Simulation summary

## Ta6FeAs2 (P-62m)
r²SCAN results
mean net atomic charge of Ta from Bader analysis: 0.73 e
mean net atomic charge of Fe from Bader analysis: -1.34 e
mean net atomic charge of As from Bader analysis: -1.52 e

## trigonal BaSiTeO6 (P312, No. 149)
r2SCAN+rVV10 results
shear modulus G: 57 GPa
Young's modulus of elasticity: 149 GPa

## Cu50Zr50 glass
r²SCAN results
remark: a learned potential made the glass
ρ_KG(300 K): 169 μΩ·cm

## tetragonal Ag2InGaS4 (I-4, No. 82), H_i center, in the growth that favours it most
r2SCAN with HSE06 band edges results
defect formation energy at the valence band maximum (q = +1): 0.28 eV
defect formation energy at the valence band maximum (q = -1): 3.67 eV